Task: estimate the PET-OMat-S (machine-learned potential) result for tetragonal Sc5HfCu4 (space group No. 123).
Answer: cell volume V (Z = 1) 183.6 Å³ and volume per atom 18.36 Å³

Task: estimate the HSE12s result for LaNiGe2 (space group R-3m).
Answer: cell volume V (hexagonal axes) 232.8 Å³ and number of atoms in the cell 12

Q: What does PET-OMAD-S (machine-learned potential) give for Li2PbSn (space group P4/mmm)?
A: The cell volume V is 82.48 Å³, the number of atoms in the cell is 4 and the volume per atom is 20.62 Å³.

Q: What does r2SCAN+rVV10 give for trigonal Al2P2SnO8 (space group No. 147)?
A: The cell volume V (Z = 1) is 216.3 Å³.

Q: What does r2SCAN+U give for monoclinic NaCoMoO4(OH) (space group No. 9)?
A: The cell volume V is 445.3 Å³ and the number of atoms in the cell is 36.

Task: estimate the r2SCAN result for LaGe (space group Cmcm).
Answer: cell volume V 216.9 Å³ and number of formula units Z 4

Task: estimate the r2SCAN result for tetragonal In3GaAs3P (space group No. 123).
Answer: cell volume V (8 atoms) 172.0 Å³

Task: estimate the MACE-MPA-0 (machine-learned potential) result for orthorhombic Nb4CN3 (space group No. 35).
Answer: cell volume V (Z = 2) 177.5 Å³ and volume per atom 11.09 Å³

Q: What does r2SCAN give for rhombohedral Co3Fe3O8 (space group No. 166)?
A: The cell volume V (hexagonal axes) is 429.2 Å³, the number of atoms in the cell is 42 and the volume per atom is 10.22 Å³.

Q: What does MACE-MPA-0+D3(BJ) (machine-learned potential) give for monoclinic HfTi2S6 (space group No. 12)?
A: The cell volume V (Z = 2) is 357.1 Å³.

Task: estimate the r2SCAN result for Na2Pd2Sb (space group C2/c).
Answer: cell volume V (Z = 4) 441.0 Å³

Q: What does SevenNet-l3i5 (machine-learned potential) give for cubic SrCaHfPbO6 (space group No. 216)?
A: The cell volume V (Z = 4) is 587.8 Å³.

Task: estimate the PBEsol result for tetragonal Pb4C3Ge (space group No. 121).
Answer: cell volume V (Z = 2) 338.8 Å³

Q: What does r2SCAN+SOC give for tetragonal V5RhZn2 (space group No. 115)?
A: The cell volume V is 105.5 Å³ and the number of atoms in the cell is 8.

Task: estimate the HISS result for Ca3Cd2 (space group Immm).
Answer: cell volume V 331.8 Å³ and number of atoms in the cell 10

Q: What does PBEsol give for trigonal KAgTiF6 (space group No. 149)?
A: The cell volume V is 156.7 Å³ and the number of formula units Z is 1.

Task: estimate the r2SCAN result for triclinic PdZr7O16 (space group No. 1).
Answer: cell volume V (24 atoms) 274.6 Å³

Q: What does PBEsol give for TiNi5Cu2 (space group I4/mmm)?
A: The cell volume V (16 atoms) is 176.7 Å³.

Q: What does LAK give for tetragonal Li4ZrTiSi2O10 (space group No. 99)?
A: The cell volume V is 191.8 Å³ and the number of formula units Z is 1.

Q: What does r2SCAN give for hexagonal La15Ge9O (space group No. 186)?
A: The cell volume V is 1458 Å³, the number of formula units Z is 2 and the volume per atom is 29.17 Å³.

Task: estimate the LDA result for monoclinic Bi3SbS4F4 (space group No. 6).
Answer: cell volume V 213.4 Å³, number of formula units Z 1 and volume per atom 17.79 Å³

Q: What does MACE-MPA-0 (machine-learned potential) give for monoclinic Sn2Ge3Te5 (space group No. 12)?
A: The cell volume V is 584.2 Å³ and the number of formula units Z is 2.

Q: What does MACE-MPA-0 (machine-learned potential) give for Sr4HfPbO8 (space group P2/m)?
A: The cell volume V (Z = 1) is 218.9 Å³.

Task: estimate the r2SCAN result for tetragonal ScGa5As (space group No. 129).
Answer: cell volume V 266.3 Å³, number of formula units Z 2 and volume per atom 19.02 Å³